First-principles data

magnesium nickel silicide Mg2NiSi (space group P6_3/mmc) | DFT-r2SCAN | density of electronic states g(E) within roughly 0.2 eV on either side of the Fermi level: 0.327 states/eV per atom
intermetallic MgZrIrCo (space group F-43m) | WC | density of electronic states g(E) within roughly 0.2 eV on either side of the Fermi level: 0.355 states/eV per atom | average electron speed at the Fermi level: 3.325 10⁵ m/s
niobium molybdenum arsenide Nb2MoAs6 (space group C222) | optB88-vdW | density of electronic states g(E) within roughly 0.2 eV on either side of the Fermi level: 0.474 states/eV per atom
intermetallic Co3NiAl2 (space group Cm), biaxial ε∥ = -1.6%, (100) plane | DFT-r2SCAN | density of electronic states g(E) within roughly 0.2 eV on either side of the Fermi level: 0.640 states/eV per atom | spin polarisation in the vicinity of the Fermi level: -43.53 % | maximum atom-resolved spin moment: 1.630 μ_B | ΔE vs. the undeformed cell: 1.756 meV/atom | mean in-plane stress (negative in compression): -1.598 GPa
intermetallic MnCo2Tl3 (space group P4/mmm) | DFT-r2SCAN | density of electronic states g(E) within roughly 0.2 eV on either side of the Fermi level: 0.807 states/eV per atom | spin polarisation in the vicinity of the Fermi level: -54.53 % | maximum atom-resolved spin moment: 4.180 μ_B
hafnium niobium sulfide HfNb2S6 (space group P-31m) | r2SCAN+rVV10 | density of electronic states g(E) within roughly 0.2 eV on either side of the Fermi level: 0.536 states/eV per atom
elemental sulfur (space group I4/mmm) | r2SCAN+D3(BJ) | density of electronic states g(E) within roughly 0.2 eV on either side of the Fermi level: 0.314 states/eV per atom | average electron speed at the Fermi level: 9.167 10⁵ m/s
palladium selenide Pd2Se3 (space group R-3m) | LAK | density of electronic states g(E) within roughly 0.2 eV on either side of the Fermi level: 0.511 states/eV per atom
RhPdAs (space group P4/nmm) | HISS | density of electronic states g(E) within roughly 0.2 eV on either side of the Fermi level: 0.122 states/eV per atom
IrRuZnGa (space group F-43m), -1% biaxial strain in the (110) plane | OFR2 | density of electronic states g(E) within roughly 0.2 eV on either side of the Fermi level: 0.922 states/eV per atom | average electron speed at the Fermi level: 4.362 10⁵ m/s
TaNbSi2C4 (space group P3m1), biaxial ε∥ = -3%, (10-10) plane | HSE12s (remark: doubtful) | density of electronic states g(E) within roughly 0.2 eV on either side of the Fermi level: 0.276 states/eV per atom
B19 MoRh (space group Pmma), under biaxial strain of +2% in the (100) plane, other dimensions fixed | AM05 | density of electronic states g(E) within roughly 0.2 eV on either side of the Fermi level: 0.861 states/eV per atom | average electron speed at the Fermi level: 4.618 10⁵ m/s